Simulation summary

Compound & Space group & Theory & Result \\
\hline
Ba$_3$SnNb$_2$O$_9$ (barium tin niobium oxide) & P-3m1 & HSE06 hybrid DFT & computed bandgap energy 2.06 eV \\
MnIn(BF4)2 & P-3m1 & r²SCAN+U & E$_{hull}$ 179 meV atom⁻¹; theoretical density 2.97 g/cc \\
SrS3 & Aea2 & r²SCAN+rVV10 & electron effective mass along [001] 0.77 mₑ; electron effective mass along the b axis 0.85 mₑ; electron effective mass along the a axis 2.8 mₑ \\
Ba$_3$ScP$_3$ (barium scandium phosphide) & P2$_1$/c & r²SCAN+rVV10 & C44 19.6 GPa; C55 11.9 GPa; C66 14.1 GPa; C15 -8.4 GPa; C25 -0.4 GPa; C35 1.5 GPa \\